Computed values

Calculations on orthorhombic Mg₃SSe₂ (Immm, No. 71) with r2SCAN yield a unit cell volume of 234.2 Å³ and a number of atoms in the cell of 12.
Calculations on Li2AuIn (F-43m) with LDA yield a cell volume V of 257.0 Å³ and a number of atoms in the cell of 16.
With PET-OMat-S (machine-learned potential), we obtain for orthorhombic PtAu₂ (Cmcm, No. 63) a unit cell volume (Z = 4) of 204.8 Å³ and a volume per atom of 17.07 Å³.
Calculations on tetragonal K₂ZnI₂F₂ (I4/mmm, No. 139) with optB86b-vdW yield a volume of the conventional unit cell (Z = 2) of 341.7 Å³ and a volume per atom of 24.41 Å³.